Computed values

Compound; Space group; Method; Result
Ag₂CS₃; P2₁/m, monoclinic; BEEF-vdW; "unit cell volume (12 atoms) 277.4 Å³; volume per atom 23.12 Å³"
Ag3Cu4Al5; Cmm2; PET-OMat-S (machine-learned potential); unit cell volume (Z = 2) 371.2 Å³
K4CrAgAs2; Pmma; r2SCAN+rVV10; "unit cell volume 468.5 Å³; number of atoms in the cell 16"
RhAuCu₄; Pmmm, orthorhombic; PET-OMAD-S (machine-learned potential); unit cell volume (6 atoms) 76.28 Å³
potassium difluoroiodate; Pca2₁, orthorhombic; DFT-r2SCAN; unit cell volume (24 atoms) 419.5 Å³
Janus SnSSe; -; PBE+D3(BJ); "unit cell volume 72.08 Å³; number of formula units Z 1; volume per atom 24.03 Å³"
Ag3Bi2AsSe6; P-3m1; PET-MAD-S 1.6 (machine-learned potential); "unit cell volume (12 atoms) 284.7 Å³; volume per atom 23.73 Å³"
Ta₃Se₇; Pmmn, orthorhombic; r2SCAN+rVV10; unit cell volume (20 atoms) 445.6 Å³
Hf2ZrCoCu2Al3; Amm2; DFT-r2SCAN; "unit cell volume 286.8 Å³; number of atoms in the cell 18"
1T-hafnium diselenide; P3̄m1, trigonal; rev-vdW-DF2; "unit cell volume (Z = 1) 75.46 Å³; volume per atom 25.15 Å³"
Zr2CN; P3m1; PET-MAD-S 1.6 (machine-learned potential); "unit cell volume (Z = 3) 151.7 Å³; volume per atom 12.64 Å³"
TaV₂MoSe₆; R3, rhombohedral; SevenNet-0 (machine-learned potential); unit cell volume (hexagonal axes, 30 atoms) 611.0 Å³
Ni₄TiZrSi₄; Cmmm, orthorhombic; optB88-vdW; unit cell volume (20 atoms) 271.5 Å³
Ba₄N₃F; Pm3̄m, cubic; r2SCAN-L; "unit cell volume (8 atoms) 178.5 Å³; volume per atom 22.31 Å³"
ZrWIr₆; P6̄m2, hexagonal; PET-OMat-S (machine-learned potential); unit cell volume (8 atoms) 121.7 Å³
GaSbS; Pbam, orthorhombic; r2SCAN+rVV10; unit cell volume (24 atoms) 624.2 Å³
Ga₄PAs₂Sb; I4̄, tetragonal; TM; "unit cell volume 371.5 Å³; number of formula units Z 2; volume per atom 23.22 Å³"
strontium disilicide; P4₃32, cubic; PET-OMAD-S+D3(BJ) (machine-learned potential); unit cell volume (Z = 4) 262.2 Å³
Tc2H; P-3m1; r2SCAN+rVV10; "unit cell volume 30.03 Å³; number of atoms in the cell 3"
Cu2Sb-type MnAlGe; P4/nmm; DFT-PBEsol; "unit cell volume 86.35 Å³; number of formula units Z 2"
In₄GaAs₅; Cm, monoclinic; PET-OMAD-S+D3(BJ) (machine-learned potential); "unit cell volume 526.3 Å³; number of atoms in the cell 20"
CuPaF₆; R3̄, rhombohedral; r2SCAN+rVV10; "unit cell volume (hexagonal axes) 349.9 Å³; number of atoms in the cell 24"
SnSi₂CGe₂; Cm, monoclinic; PET-OMat-S (machine-learned potential); unit cell volume (Z = 4) 471.2 Å³
Ga2BPAs2; Imm2; PET-OMat-S (machine-learned potential); unit cell volume (12 atoms) 228.9 Å³